Calculations on TiCo2Pt [P4/mmm] with r2SCAN meta-GGA yield a colour CIELAB (L*) of 85, a colour CIELAB (a*) of -1, a colour CIELAB (b*) of 4 and a colour CIELAB (C*) of 4.